Computed values

1. Rb2CdZnCl6 (space group R-3): r2SCAN+rVV10 hull distance 24 meV/atom, cohesive energy 3.06 eV per atom, volumetric mass density 3.66 g/cm³
2. Hf5In2Al (space group #139): r²SCAN average Bader charge of Hf 0.46 e, average Bader charge of In -0.78 e, average Bader charge of Al -0.76 e
3. Ca2Pd4CuGa3 (space group #115): r²SCAN resistivity × MFP, worst axis 16.6 ×10⁻¹⁶ Ω m²
4. YCd2 (space group P6/mmm): r²SCAN bulk modulus K 62 GPa
5. Sr2HfIrO6 (space group Fm-3m): r²SCAN V_zz at the Sr nucleus 0.00 ×10²¹ V/m², V_zz at the Hf nucleus 0.00 ×10²¹ V/m², V_zz at the Ir nucleus 0.00 ×10²¹ V/m², V_zz at the O nucleus 6.66 ×10²¹ V/m², EFG asymmetry parameter η at the O site 0.00, absolute value of eQV_zz/h at the oxygen nucleus 4.12 MHz
6. BI3 (space group P63/m): r2SCAN+rVV10 shifted to the HSE06 gap ordinary refractive index at 589 nm 2.24, refractive index n_c at 589 nm 1.83 [measured: refractive index = 2.32]
7. Y6RuIr5 (space group #71), 193Ir Mössbauer spectroscopy: r²SCAN site-averaged isomer shift δ_IS (rel. to Ir metal) 1.29 mm/s
8. MnNi6Cu5 (space group #10): r²SCAN d_NN(Ni–Cu) 2.47 Å, Cu–Cu nearest-neighbor distance 2.48 Å, d_NN(Mn–Ni) 2.50 Å
9. wurtz-kesterite Ag2CdSnS4: r2SCAN+SOC (remark: The undoped crystal's own electrons and holes change the coefficient by 10 μV/K or more up to 10¹⁸ per cm³ at 900 K, and the second set's often at heavier doping and lower temperature too. Those values hang on the gap, and on giving electrons and holes the same relaxation time. r2SCAN usually makes a gap too narrow. HSE06 gives these bands a gap of 1.59 eV) relaxation-time-normalized electrical conductivity of the undoped crystal along its most conductive axis at 600 K 0.00077 ×10¹⁸ per Ω m s, relaxation-time-normalized electrical conductivity of the undoped crystal along its most conductive axis at 900 K 0.029 ×10¹⁸ per Ω m s, undoped conductivity-to-relaxation-time ratio in the second most conductive principal direction at 600 K 0.00071 ×10¹⁸ per Ω m s, undoped conductivity-to-relaxation-time ratio in the second most conductive principal direction at 900 K 0.026 ×10¹⁸ per Ω m s, lowest principal conductivity over scattering time at 600 K without doping 0.00070 ×10¹⁸ per Ω m s, lowest principal conductivity over scattering time at 900 K without doping 0.026 ×10¹⁸ per Ω m s
10. CdHgSSe (space group P3m1), (11-20) surface, 10.6 Å film: HSEsol surface electron affinity χ 4.40 eV
11. La4HfAs5 (space group I4): r2SCAN+rVV10 real part of the dielectric constant at a wavelength of 633 nm 10, imaginary part of the dielectric constant at a wavelength of 633 nm 9.8
12. Au3In (space group #194): r²SCAN ħω_p (intraband, unscreened) 8.60 eV, smallest eigenvalue of the unscreened plasma frequency tensor 8.31 eV, plasmonic figure of merit −ε′/ε″ at 633 nm 0.68, fraction of incident sunlight absorbed by an opaque specimen 22 %, fraction of daylight transmitted by a 10-nm-thick film 31 %, hyperbolic bandwidth 0.00 eV
13. Y3ScO6 (space group #36), Ni_{Sc} defect: r2SCAN with HSE06 band edges zero-phonon line energy E_ZPL for capture of a hole by the defect with charge -2 3.35 eV, Franck-Condon shift d_FC for capture of a hole by a center of charge -2 1.15 eV, mean energy of the phonons coupled to hole capture by a centre of charge -2 60 meV, lower bound on the Huang–Rhys factor S for hole capture in charge state -2 19.1, classical energy barrier for hole capture by multiphonon emission at charge -2 1.06 eV, PL peak position for radiative hole capture by the -2 charge state 2.21 eV
14. Zr2Cu2In (space group #136): r²SCAN mean Zr on-site force constant 136 N/m, mean Cu on-site force constant 107 N/m, mean In on-site force constant 98 N/m
15. Si3Ge2Sn (space group #119), +1.2% uniaxial strain along [001]: r²SCAN V/N 23.2 Å³/atom
16. C11b Zr2Pd: r²SCAN plasma energy 4.63 eV, Fermi velocity v_F (rms) 5.23 ×10⁵ m/s, resistivity–mean free path product (ρλ) 12.6 ×10⁻¹⁶ Ω m², min. plasma freq. 4.39 eV, largest principal plasma frequency 4.75 eV, resistivity scaling figure of merit ρλ for the best axis 12.1 ×10⁻¹⁶ Ω m²
17. thortveitite-type Ca2As2O7, (001) slab, terminated by a half-occupied layer of Ca, with 2 O beneath, from the bulk band edges: HSE06 E_vac − E_VBM 8.72 eV
18. Sr2CeO4 (space group Pbam): r²SCAN static dielectric constant κ 15.2
19. InSbTe3 (space group P21/m): r2SCAN+SOC (remark: The undoped crystal's own electrons and holes change the coefficient by 10 μV/K or more up to 10²⁰ per cm³ at 300 K, up to 10²¹ at 600 K and up to 10²¹ at 900 K, and the second set's often at heavier doping and lower temperature too. Those values, of which some even have their sign reversed, hang on the overlap, and on giving electrons and holes the same relaxation time. r2SCAN can close a real gap. HSE06 gives these bands no gap) intrinsic carrier density at 300 K 6.3e+19 cm^-3, intrinsic carrier density at 600 K 1.2e+20 cm^-3, intrinsic carrier density at 900 K 2e+20 cm^-3
20. Mn2TiGa (space group #123): r²SCAN elastic tensor component C11 194 GPa, elastic tensor component C12 82.2 GPa, elastic tensor component C13 76.9 GPa, elastic tensor component C33 133 GPa, elastic tensor component C44 101 GPa, elastic tensor component C66 102 GPa
21. PbSrPBr (space group #160): r²SCAN electron effective mass m* 0.27 m0
22. Sr2YSbO6 (space group #14), V_{Y} defect, in the growth that favours it most: r2SCAN with HSE06 band edges midgap formation energy 0.90 eV
23. Fr2NaLuI6 (space group #225): r2SCAN+rVV10 lutetium 5d occupation number per atom 1.9, lutetium 4f occupation number per atom 14, centroid of the occupied Lu 4f PDOS (E_VBM = 0) -4.29 eV, iodine 5p occupation number per atom 5.5, centroid of the occupied I 5p PDOS (E_VBM = 0) -1.25 eV
24. Lu3ScO6 (space group R-3), at 300 K: r²SCAN lattice thermal conductivity along the a axis 14 W/m·K, lattice thermal conductivity κ_l in the b direction 14 W/m·K, lattice thermal conductivity along [001] 12 W/m·K
25. La5O4(SeO3)2Cl3 (space group #12): r²SCAN hull distance 13 meV/atom, cohesive energy 5.69 eV per atom, volumetric mass density 5.01 g/cm³
26. Na4GaCr3O8 (space group #166): r2SCAN+U valence-band separation E_v1 − E_v2 within the VBM spin channel 0.04 eV
27. Fe4Ni3Pt (space group #51): r²SCAN density of states at the Fermi level with spin-orbit coupling 0.68 per eV per atom, cohesion energy calculated with SO coupling 4.79 eV per atom
28. In2S3 (space group #55): r2SCAN+rVV10 shifted to the HSE06 gap calculated energy difference ΔE (absorption onset minus band gap) 0.17 eV, optical absorption edge at 10 μm⁻¹ (direct transitions only) 3.44 eV, α at 589 nm (direct transitions only) 0.00 per μm, theoretical maximum power conversion efficiency of a 0.5 μm thick solar cell from direct absorption 15.7 %
29. Sc5Bi3 (space group P63/mcm): r²SCAN elastic tensor component C11 129 GPa, elastic tensor component C12 61.7 GPa, elastic tensor component C13 31.2 GPa, elastic tensor component C33 133 GPa, elastic tensor component C44 33.0 GPa
30. K3Ho(PO4)2 (space group #11): r²SCAN static dielectric constant κ 8.9
31. Cs2RbV3F12 (space group #2): r2SCAN+SOC μ₀M_spin 0.23 T
32. FrAlPo2 (space group #15): r2SCAN+rVV10 splitting of the top two valence bands 0.16 eV